Calculated properties

crystal	symmetry	functional	result
Nb3Ir3SnGeSi2	Pm, #6	PBEsol	cell volume 170.5 Å³; number of atoms in the cell 10; volume per atom 17.05 Å³
WC-type molybdenum mononitride	P-6m2, #187	optB88-vdW	unit cell volume 20.65 Å³; number of formula units Z 1
CuInSn	F-43m, #216	PET-OMat-S (machine-learned potential)	unit cell volume 263.9 Å³; number of atoms in the cell 12
nickel niobate (NiNb2O6)	P321, #150	r2SCAN+U	cell volume V 297.0 Å³; number of atoms in the cell 27
AlBiFe2O6	R3, #146	PBEsol	unit cell volume (hexagonal axes, 30 atoms) 324.3 Å³
CsSrBi	P4/nmm, #129	r²SCAN	unit cell volume (6 atoms) 303.5 Å³
LaSc2Ga3	P4/mmm	rev-vdW-DF2	cell volume V (6 atoms) 125.3 Å³; volume per atom 20.88 Å³
MgZn3O4	P3m1, #156	SevenNet-0 (machine-learned potential)	volume of the unit cell 98.97 Å³; number of formula units Z 1
CdZn3O4	R3m, #160	PBEsol	unit cell volume (hexagonal axes) 305.3 Å³; number of atoms in the cell 24
SrInBi4	Cmcm	r2SCAN+rVV10	unit cell volume (Z = 4) 790.8 Å³; volume per atom 32.95 Å³
In3AlN4	Pm, #6	CHGNet 0.3.0 (machine-learned potential)	unit cell volume (8 atoms) 116.1 Å³; volume per atom 14.51 Å³
Ni4PdAlP	P4/mmm, #123	r²SCAN	unit cell volume (Z = 1) 83.23 Å³